Computed values

Mg2In4Ga [P1, #1] | r2SCAN | mean net atomic charge of Mg from Bader analysis 1.39 e | mean net atomic charge of In from Bader analysis -0.60 e | mean net atomic charge of Ga from Bader analysis -0.39 e
Al2Ge2O7 [C2/c, #15] | r2SCAN | rigidity modulus 67.5 GPa | elastic modulus (E) 171 GPa | Poisson ratio 0.26 | calculated density 4.10 g/cm³ | inverse volume compressibility 115 GPa | A^U 0.38